We ran HSE06 on NaAgF2 (space group Pmma) and found that its calculated band gap is 2.4 eV.